Within DFT-r2SCAN, Zn3Ru in contact with amorphous ZrO2 (remark: a learned potential made the glass; this method failed a lab check: effective work function on HfO₂) is found to have an EWF of 3.751 eV. Within DFT-r2SCAN, AlPt in contact with amorphous HfO2 (remark: a learned potential made the glass; this method failed a lab check: effective work function on HfO₂) is found to have an EWF of 4.122 eV. largely disordered HfPt in contact with amorphous HfO2, interfacial oxygen 7 nm⁻² was studied in DFT-r2SCAN (remark: a learned potential made the glass; this method failed its lab check), where its EWF equals 3.968 eV. Ru3Ag in contact with amorphous SiO2 was studied in DFT-r2SCAN (remark: a learned potential made the glass), where its EWF equals 3.98 eV, its metal work function after separation from the dielectric equals 4.14 eV and its rigid work of separation equals 0.391 J/m². Within DFT-r2SCAN, largely disordered HfRu in contact with amorphous ZrO2, interfacial oxygen 2 nm⁻² (remark: a learned potential made the glass; this method failed its lab check) is found to have an EWF of 3.808 eV. Within DFT-r2SCAN, largely disordered Hf3Ca on amorphous HfO2 with 4.5 O/nm² between them (remark: a learned potential made the glass; this method failed its lab check) is found to have an EWF of 3.410 eV. Au3Nb in contact with amorphous ZrO2 was studied in DFT-r2SCAN (remark: a learned potential made the glass; this method failed a lab check: effective work function on HfO₂), where its EWF equals 4.50 eV. Within DFT-r2SCAN, Ti3Bi on amorphous ZrO2 (remark: a learned potential made the glass; this method failed a lab check: effective work function on HfO₂) is found to have an EWF of 3.74 eV.